HSE06 + SOC gives holes in MgSnF4 (space group P-1) a Seebeck coefficient at 300 K and a carrier concentration of 1e+18 cm⁻³ of 609 μV/K, a Seebeck coefficient at 300 K and a carrier concentration of 1e+19 cm⁻³ of 411 μV/K, a Seebeck coefficient at 300 K and a carrier concentration of 1e+20 cm⁻³ of 219 μV/K and a Seebeck coefficient at 300 K and a carrier concentration of 1e+21 cm⁻³ of 59 μV/K.
r²SCAN + SOC gives electrons in Sn2Ta2O7 (space group Fd-3m) a Seebeck coefficient at 300 K and a carrier concentration of 1e+18 cm⁻³ of -667 μV/K, a Seebeck coefficient at 300 K and a carrier concentration of 1e+19 cm⁻³ of -470 μV/K, a Seebeck coefficient at 300 K and a carrier concentration of 1e+20 cm⁻³ of -279 μV/K and a Seebeck coefficient at 300 K and a carrier concentration of 1e+21 cm⁻³ of -111 μV/K.
r²SCAN + SOC gives holes in Li3AlN2 (space group Ia-3) a Seebeck coefficient at 300 K and a carrier concentration of 1e+18 cm⁻³ of 750 μV/K, a Seebeck coefficient at 300 K and a carrier concentration of 1e+19 cm⁻³ of 552 μV/K, a Seebeck coefficient at 300 K and a carrier concentration of 1e+20 cm⁻³ of 354 μV/K and a Seebeck coefficient at 300 K and a carrier concentration of 1e+21 cm⁻³ of 158 μV/K.
r²SCAN + SOC gives holes in CaMgSi2O6 (space group C2/c) (remark: The holes are so heavy that they may hop rather than move in bands, which the calculation assumes) a Seebeck coefficient at 300 K and a carrier concentration of 1e+18 cm⁻³ of 768 μV/K, a Seebeck coefficient at 300 K and a carrier concentration of 1e+19 cm⁻³ of 570 μV/K, a Seebeck coefficient at 300 K and a carrier concentration of 1e+20 cm⁻³ of 372 μV/K and a Seebeck coefficient at 300 K and a carrier concentration of 1e+21 cm⁻³ of 182 μV/K.
HSE06 + SOC gives holes in shortite Na2Ca2(CO3)3 a Seebeck coefficient at 300 K and a carrier concentration of 1e+18 cm⁻³ of 646 μV/K, a Seebeck coefficient at 300 K and a carrier concentration of 1e+19 cm⁻³ of 448 μV/K, a Seebeck coefficient at 300 K and a carrier concentration of 1e+20 cm⁻³ of 255 μV/K and a Seebeck coefficient at 300 K and a carrier concentration of 1e+21 cm⁻³ of 94 μV/K.
r²SCAN + SOC gives holes in Ba3Bi2O6 (space group I4/mmm) (remark: The undoped crystal's own electrons and holes change the coefficient by 10 μV/K or more up to 10¹⁸ per cm³ at 600 K and up to 10¹⁹ at 900 K, and the second set's often at heavier doping and lower temperature too. Those values hang on the gap, and on giving electrons and holes the same relaxation time. r2SCAN usually makes a gap too narrow. HSE06 gives these bands a gap of 1.00 eV) a Seebeck coefficient at 300 K and a carrier concentration of 1e+18 cm⁻³ of 441 μV/K, a Seebeck coefficient at 300 K and a carrier concentration of 1e+19 cm⁻³ of 243 μV/K and a Seebeck coefficient at 300 K and a carrier concentration of 1e+20 cm⁻³ of 63 μV/K.
HSE06 + SOC predicts that holes in ZrSn2Se4 (space group Pbam) has a Seebeck coefficient at 300 K and a carrier concentration of 1e+18 cm⁻³ of 471 μV/K, a Seebeck coefficient at 300 K and a carrier concentration of 1e+19 cm⁻³ of 276 μV/K, a Seebeck coefficient at 300 K and a carrier concentration of 1e+20 cm⁻³ of 108 μV/K and a Seebeck coefficient at 300 K and a carrier concentration of 1e+21 cm⁻³ of 36 μV/K.
r²SCAN + SOC predicts that holes in ZnGeF6 (space group R-3) (remark: The holes are so heavy that they may hop rather than move in bands, which the calculation assumes) has a Seebeck coefficient at 300 K and a carrier concentration of 1e+18 cm⁻³ of 869 μV/K, a Seebeck coefficient at 300 K and a carrier concentration of 1e+19 cm⁻³ of 671 μV/K, a Seebeck coefficient at 300 K and a carrier concentration of 1e+20 cm⁻³ of 472 μV/K and a Seebeck coefficient at 300 K and a carrier concentration of 1e+21 cm⁻³ of 275 μV/K.
r²SCAN + SOC gives electrons as charge carriers in RbSmSe2 (space group R-3m) a Seebeck coefficient at 300 K and a carrier concentration of 1e+18 cm⁻³ of -531 μV/K, a Seebeck coefficient at 300 K and a carrier concentration of 1e+19 cm⁻³ of -334 μV/K, a Seebeck coefficient at 300 K and a carrier concentration of 1e+20 cm⁻³ of -153 μV/K and a Seebeck coefficient at 300 K and a carrier concentration of 1e+21 cm⁻³ of -42 μV/K.
r²SCAN + SOC predicts that electrons as charge carriers in 2H-MoSe2 (space group P63/mmc) (remark: The undoped crystal's own electrons and holes change the coefficient by 10 μV/K or more up to 10¹⁸ per cm³ at 900 K, and the second set's often at heavier doping and lower temperature too. Those values hang on the gap, and on giving electrons and holes the same relaxation time. r2SCAN usually makes a gap too narrow. HSE06 gives these bands a gap of 1.37 eV) has a Seebeck coefficient at 300 K and a carrier concentration of 1e+18 cm⁻³ of -588 μV/K, a Seebeck coefficient at 300 K and a carrier concentration of 1e+19 cm⁻³ of -391 μV/K, a Seebeck coefficient at 300 K and a carrier concentration of 1e+20 cm⁻³ of -205 μV/K and a Seebeck coefficient at 300 K and a carrier concentration of 1e+21 cm⁻³ of -80 μV/K.
HSE06 + SOC gives holes in Ba6SrZr(BO3)6 (space group R-3) (remark: The holes are so heavy that they may hop rather than move in bands, which the calculation assumes) a Seebeck coefficient at 300 K and a carrier concentration of 1e+18 cm⁻³ of 752 μV/K, a Seebeck coefficient at 300 K and a carrier concentration of 1e+19 cm⁻³ of 554 μV/K, a Seebeck coefficient at 300 K and a carrier concentration of 1e+20 cm⁻³ of 354 μV/K and a Seebeck coefficient at 300 K and a carrier concentration of 1e+21 cm⁻³ of 150 μV/K.
r²SCAN + SOC gives electrons in InGaN2 (space group Pmc21) a Seebeck coefficient at 300 K and a carrier concentration of 1e+18 cm⁻³ of -208 μV/K and a Seebeck coefficient at 300 K and a carrier concentration of 1e+19 cm⁻³ of -70 μV/K.